Calculated properties

| compound | symmetry | case | theory | remark | surface energy per unit area [J m⁻²] |
|---|---|---|---|---|---|
| (110)-oriented MgPd₂Zn surface | P4/mmm, tetragonal | film thickness 8.3 Å | vdW-DF3-opt1 | doubtful: it includes the strain energy of another functional's geometry | 1.45 |
| NbCo3Al2 | P4/mmm | (101) surface, 10.6 Å film | HSE06 hybrid DFT | doubtful: it includes the strain energy of another functional's geometry | 2.91 |
| (10-17)-oriented CrB₃ surface | R-3m, rhombohedral | ISPIN = 1 | r2SCAN meta-GGA | - | 2.62 |
| Cu2SnS3 | Cmc21 | (100) surface, 5.7 Å film | r2SCAN meta-GGA | - | 0.30 |